DFT results

Co1 Ir1 Mn1 Si1 [F-43m], pressure: 12 GPa by HISS => net moment 1.25 μB per atom
B1 Hf2 Ru6 [Fm-3m] by DFT-r2SCAN => bulk modulus 259 GPa
Au5 Rb1(10-10) surface [P6/mmm], RbAu-terminated, with Au beneath and, on the other side, Au-terminated, with 2 Au beneath by DFT-r2SCAN => mean surface energy 0.69 J/m², mean tensile surface stress averaged over directions 1.0 N/m
B6 In1 Mn1 O18 Sr6 [P-1] by r2SCAN+U => mean spins with what they induce (Mn) 4 μB
Ag1 O2 Rb1 [Cmcm] by DFT-r2SCAN => distance to the next valence band 0.00 eV
Ta2OsIr2NiZn2 [C222], at 10 GPa by DFT-r2SCAN => longest distance from Zn to its first shell of neighbours 2.939 Å, change in volume -3.580 %
ordered KAu2As0.5P0.5 [C2], 3:3 superlattice by DFT-r2SCAN => mean electron mass 0.36 electron masses
Cu1 Ti1 Zr1 [P4/nmm] by DFT-r2SCAN => bulk modulus 122 GPa
Ba2NiF6 [P-3m1], ion: F, by: vacancy, directions: 1 by r2SCAN+U+rVV10 (on a learned potential's structures, which DFT didn't relax again where its forces were small, with any size correction from that potential's own relaxations) => migration barrier for F by vacancies along the easiest path 0.33 eV
Ga8 In3 Zn3 [Immm] by DFT-r2SCAN => volume 19.1 Å³ per atom
Al5 Ba1 Y4 [P4/mmm] by DFT-r2SCAN => interband ε2 (0.5 eV) 32, interband ε2 (0.75 eV) 17, interband ε2 (1 eV) 23, interband ε2 (1.25 eV) 27, interband ε2 (1.5 eV) 34, interband ε2 (2 eV) 26
C12H8O4N2 [P-1] by r2SCAN+rVV10 => mean electron mass 1.10 electron masses
C5 Fe1 S5 [C2/c] by DFT-HSE06 => calculated smallest direct gap 2.895 eV, hole mass (harmonic mean over directions) 1.988 m_e
AmClF2 [Cmcm] by DFT-r2SCAN => hole mass (along b) 2.2 m_e, hole mass (along a) 5.7 m_e, hole mass (along c) 33 m_e
C9H10AgNO2 [P2_1] by r2SCAN+rVV10 => bulk modulus 19 GPa
ZrAu5 [C2/m] by DFT-r2SCAN => unscreened plasma energy of free electrons 4.76 eV, least unscreened plasma energy over polarisations 4.17 eV, lowest plasmon 10.69 eV, sunlight absorbed by an opaque piece 44 %, daylight through a 10 nm film 29 %, width of hyperbolic range 0.00 eV
Co3 Ir2 Ni4 [C2/m] by DFT-r2SCAN => nearest neighbours (Co–Co) 2.43 Å, nearest neighbours (Co–Ir) 2.50 Å, nearest neighbours (Co–Ni) 2.50 Å, nearest neighbours (Ni–Ni) 2.52 Å
ordered Hf2Ga0.5Al0.5C [P-6m2] by DFT-r2SCAN => electrons per atom (filled shells, Hf 5d) 2.9, band centre from the Fermi level (filled shells, Hf 5d) -2.72 eV, electrons per atom (filled shells, Ga 4s) 1.2, band centre from the Fermi level (filled shells, Ga 4s) -5.89 eV, electrons per atom (filled shells, Ga 4p) 2.2, band centre from the Fermi level (filled shells, Ga 4p) -2.19 eV
Se2 Sn1 [R-3m], temperature: 600 K by r2SCAN+rVV10 => median speed (heat carriers along the best direction) 2.1 km/s, median lifetime (heat carriers along the best direction) 4.5 ps
Al1 La1 Mo1 O6 [P312] by DFT-r2SCAN => field gradient Vzz (La) -6.52 ×10²¹ V/m², field gradient's asymmetry (La) 0.00, quadrupole coupling size (La) 32.5 MHz, highest NQR line (La) 6.96 MHz, field gradient Vzz (Al) -0.34 ×10²¹ V/m², field gradient's asymmetry (Al) 0.00
Sc5Ga2Sn [I4/mcm] by DFT-r2SCAN => calculated band gap 0.00 eV
Bi3 C2 Y6 [I4/mmm] by r2SCAN+rVV10 => mean Bader basin volume (Y) 17.0 Å³, mean Bader basin volume (C) 21.0 Å³, mean Bader basin volume (Bi) 47.9 Å³
Ru1 S3 U1 [Pnma] by DFT-r2SCAN => nearest neighbours (Ru–S) 2.40 Å, nearest neighbours (U–S) 2.68 Å
SrYCuTeS2 [Cmcm] by HSE06 + SOC => undoped Seebeck coefficient (a, 900 K) 214 μV/K, undoped Seebeck coefficient (b, 900 K) -950 μV/K